DFT-r2SCAN run on In7Te in Fm-3m, [110] axis strained by +1.5%, remaining dimensions unchanged finished: mean distance to the nearest neighbour = 3.400 Å, shortest distance from In to its first shell of neighbours = 3.400 Å, longest distance from In to its first shell of neighbours = 3.451 Å
DFT-PBEsol run on W5Co in Cmmm, [100] axis strained by -2.25%, remaining dimensions unchanged finished: mean distance to the nearest neighbour = 2.647 Å, shortest distance from Co to its first shell of neighbours = 2.650 Å, longest distance from Co to its first shell of neighbours = 2.657 Å
DFT-HSE06 run on Tl2ZnF4 in I4/mmm, (100) surface, 10.3 Å film finished: mean distance to the nearest neighbour = 2.216 Å, distance between the film's outermost nuclei = 8.253 Å, shortest distance between two atoms = 1.918 Å
DFT-HSE06 run on TlF3(010) in Pnma, 10.6-Å-thick slab finished: mean distance to the nearest neighbour = 2.173 Å, distance between the film's outermost nuclei = 9.628 Å, shortest distance between two atoms = 2.119 Å
DFT-HSE06 run on Ba2ScO3F in P4/nmm, [001] axis strained by -2.4%, remaining dimensions unchanged finished: mean distance to the nearest neighbour = 2.257 Å, shortest distance from O to its first shell of neighbours = 1.979 Å, longest distance from O to its first shell of neighbours = 2.085 Å
DFT-HSE06 run on Cs4ZnAs2(11-20) in R-3m, 6.2-Å-thick slab finished: mean distance to the nearest neighbour = 2.972 Å, distance between the film's outermost nuclei = 4.211 Å, shortest distance between two atoms = 2.310 Å
DFT-HSE06 run on Rb2SnF2Cl4 in C2/m, using the Rb2GeF2Cl4 cell parameters finished: mean distance to the nearest neighbour = 2.372 Å, mean distance from the Sn site to its 2 nearest neighbours = 1.976 Å
DFT-HSE06 run on K2SrCd2O4(010) in C2/m, 7.4-Å-thick slab finished: mean distance to the nearest neighbour = 2.221 Å, distance between the film's outermost nuclei = 5.519 Å, shortest distance between two atoms = 1.995 Å
DFT-HSE06 run on PbGeTeO6(11-20) in P312, 10.2-Å-thick slab finished: mean distance to the nearest neighbour = 1.913 Å, distance between the film's outermost nuclei = 9.970 Å, shortest distance between two atoms = 1.714 Å
DFT-r2SCAN run on Mg4Pd3In in P4/mmm, [001] axis strained by +2.4%, remaining dimensions unchanged finished: mean distance to the nearest neighbour = 2.791 Å, shortest distance from Mg to its first shell of neighbours = 2.742 Å, longest distance from Mg to its first shell of neighbours = 3.168 Å
DFT-r2SCAN run on Au4In(100) in I4/m, 13.2-Å-thick slab finished: mean distance to the nearest neighbour = 2.797 Å, distance between the film's outermost nuclei = 11.65 Å, shortest distance between two atoms = 2.735 Å
DFT-r2SCAN run on high-temperature tetragonal La2NiO4, +1.8% [100]/[001] shear strain (remark: not the ground state) finished: mean distance to the nearest neighbour = 2.130 Å, shortest distance from Ni to its first shell of neighbours = 1.942 Å, longest distance from Ni to its first shell of neighbours = 1.942 Å
r²SCAN+rVV10 run on trigonal Ge2Sb2Te5, +1.5% [1-100]/[0001] shear strain finished: mean distance to the nearest neighbour = 2.930 Å, shortest distance from Sb to its first shell of neighbours = 2.995 Å, longest distance from Sb to its first shell of neighbours = 3.168 Å
DFT-r2SCAN run on Mg5S3SeTe in Imm2, +6.75% [100]/[010] shear strain finished: mean distance to the nearest neighbour = 2.514 Å, shortest distance from Te to its first shell of neighbours = 2.736 Å, longest distance from Te to its first shell of neighbours = 2.736 Å
DFT-r2SCAN run on Ti2WPt in Fm-3m, on the lattice of Ti2WCu finished: mean distance to the nearest neighbour = 2.689 Å, mean distance from the Pt site to its 8 nearest neighbours = 2.689 Å
DFT-HSE06 run on BaAgSeF in P4/nmm, (100) surface, 6.5 Å film finished: mean distance to the nearest neighbour = 2.582 Å, distance between the film's outermost nuclei = 4.597 Å, shortest distance between two atoms = 2.496 Å